Formula & Space group & Method & Remark & Result \\
\hline
In$_{2}$SnTe$_{3}$ & Immm & r2SCAN+rVV10 & - & conventional cell volume (Z = 2) 365.4 Å³ \\
FeCoB$_{2}$ & P2$_{1}$/m & MACE-MPA-0 (machine-learned potential) & - & conventional cell volume (8 atoms) 62.08 Å³ \\
Ni$_{2}$GaGe$_{3}$ & Pn$\bar{3}$m & r2SCAN & - & conventional cell volume 180.5 Å³; number of atoms in the cell 12; volume per atom 15.04 Å³ \\
InGaSSe & Pm & HSE06+D3 & - & conventional cell volume 207.7 Å³; number of atoms in the cell 8 \\
Bi$_{2}$RuFeO$_{6}$ & C2/m & AM05 & - & conventional cell volume 242.7 Å³; number of formula units Z 2 \\
WCoFe6 & Fmmm & PET-OMat-S (machine-learned potential) & - & conventional cell volume 367.5 Å³; number of formula units Z 4; volume per atom 11.48 Å³ \\
WGaCl$_{6}$ & F$\bar{4}$3m & SOGGA & - & conventional cell volume (32 atoms) 836.4 Å³ \\
tellurium tetrafluoride (TeF$_{4}$) & P2$_{1}$2$_{1}$2$_{1}$ & r2SCAN & - & conventional cell volume (Z = 4) 312.0 Å³ \\
Al$_{4}$Ta$_{3}$NbO$_{16}$ & C2 & r2SCAN & - & conventional cell volume (48 atoms) 485.2 Å³; volume per atom 10.11 Å³ \\
Cu2BiMnSe4 & I-42m & r2SCAN & - & conventional cell volume (16 atoms) 395.6 Å³; volume per atom 24.73 Å³ \\
MgAg$_{2}$Cd & Fm$\bar{3}$m & LDA & - & conventional cell volume 275.7 Å³; number of formula units Z 4 \\
tantalum pentafluoride (TaF$_{5}$) & I4/m & PBE+D3(BJ) & doubtful & conventional cell volume (12 atoms) 182.2 Å³ \\
Bi$_{2}$AsS$_{2}$ & C2/m & r2SCAN+rVV10 & - & conventional cell volume (20 atoms) 514.4 Å³ \\
NaSnAs & P3m1 & r2SCAN & - & conventional cell volume 82.58 Å³; number of formula units Z 1; volume per atom 27.53 Å³ \\
CsMn2FeO6 & C2/m & r2SCAN+U & - & conventional cell volume 314.0 Å³; number of atoms in the cell 20 \\
CsNC & Amm2 & MACE-MPA-0 (machine-learned potential) & - & conventional cell volume 160.9 Å³; number of atoms in the cell 6 \\
Mn$_{3}$Br$_{8}$ & C2/c & r2SCAN+U+rVV10 & - & conventional cell volume 1206 Å³; number of formula units Z 4 \\
antiperovskite Ni$_{3}$PdN & - & r2SCAN & - & conventional cell volume 53.40 Å³; number of formula units Z 1 \\
Hf$_{4}$O$_{2}$AsTe & P$\bar{6}$m2 & optB88-vdW & - & conventional cell volume 133.1 Å³; number of atoms in the cell 8; volume per atom 16.63 Å³ \\
Sr$_{2}$FeH$_{6}$ & Fm$\bar{3}$m & r2SCAN & - & conventional cell volume (36 atoms) 405.7 Å³ \\
PtAu$_{2}$O$_{6}$ & Pnnm & r2SCAN & - & conventional cell volume 206.6 Å³; number of formula units Z 2; volume per atom 11.48 Å³ \\
wolframite-type zinc tungstate & - & r2SCANh & - & conventional cell volume 130.7 Å³; number of atoms in the cell 12 \\
Cu2GaAlSe4 & Aem2 & PET-OMAD-S (machine-learned potential) & - & conventional cell volume 687.6 Å³; number of atoms in the cell 32 \\
SrMgZnN$_{2}$ & P$\bar{3}$m1 & HSEsol & - & conventional cell volume 134.4 Å³; number of formula units Z 2 \\
PdPtSi & P-62m & PET-OMat-S (machine-learned potential) & - & conventional cell volume 132.8 Å³; number of atoms in the cell 9 \\
NaLiTa2O6 & R3 & LDA & - & conventional cell volume (hexagonal axes) 343.9 Å³; number of formula units Z 3; volume per atom 11.46 Å³ \\
NiAs-type CrSb & P63/mmc & PBE & - & conventional cell volume 81.84 Å³; number of formula units Z 2; volume per atom 20.46 Å³ \\
TaMo$_{2}$ & P4/mmm & rMS-RPBEl & - & conventional cell volume (6 atoms) 97.34 Å³ \\
Li2AgNpO6 & C2/m & r2SCAN & - & conventional cell volume 248.6 Å³; number of atoms in the cell 20 \\
TlSmS$_{2}$ & R$\bar{3}$m & r2SCAN & - & conventional cell volume (hexagonal axes) 328.9 Å³; number of formula units Z 3; volume per atom 27.41 Å³ \\
Ba$_{4}$Ag$_{2}$N & P2$_{1}$/m & PBEsol & - & conventional cell volume (14 atoms) 520.1 Å³ \\
tin dioxide (SnO$_{2}$) & Fd$\bar{3}$m & r2SCAN & - & conventional cell volume 715.4 Å³; number of atoms in the cell 48 \\